{"formula": "HfIr3B4", "sg": "P6_3/m", "xc": "HSE06 + SOC", "Seebeck coefficient α at room temperature without doping [μV/K]": 8, "Seebeck coefficient α at 600 K without doping [μV/K]": 6, "Seebeck coefficient α at 900 K without doping [μV/K]": 2}
{"formula": "Au3Cu2In", "sg": "P-6m2", "case": "fixed Au3Ag2In cell", "xc": "r²SCAN", "remark": "without LO-TO splitting", "highest-frequency Γ mode without LO–TO splitting [cm⁻¹]": 154}